First-principles data

compound & symmetry & theory & result \\
\hline
rock-salt InN & - & LDA & unit cell volume 98.78 Å³; number of atoms in the cell 8; volume per atom 12.35 Å³ \\
post-perovskite CaPtO3 & - & vdW-DF-cx & unit cell volume 227.2 Å³; number of formula units Z 4; volume per atom 11.36 Å³ \\
Co8GeSi7 & R3, rhombohedral & PBEsol & cell volume V (hexagonal axes, 48 atoms) 514.6 Å³; volume per atom 10.72 Å³ \\
IrRu6 & R-3m, rhombohedral & r2SCAN & volume of the unit cell (hexagonal axes, Z = 3) 286.5 Å³ \\
CaPb2Sn3Se6 & C2/m & r2SCAN+rVV10 & volume of the unit cell 662.2 Å³; number of formula units Z 2 \\
BaPdSb2 & Cmcm, orthorhombic & r2SCAN & unit-cell volume (16 atoms) 455.7 Å³; volume per atom 28.48 Å³ \\
Sb2I2F11 & C2 & vdW-DF2 & unit-cell volume (30 atoms) 573.8 Å³ \\
Na12HfO6 & R-3 & r2SCAN & conventional cell volume (hexagonal axes, 57 atoms) 1073 Å³ \\